In2SbAsS6Se2 (P1) | hybrid DFT (HSE06) | volume of the conventional unit cell (12 atoms): 352.1 Å³
ZnSi2O5 (Cmme) | r2SCAN+rVV10 | conventional cell volume (32 atoms): 465.9 Å³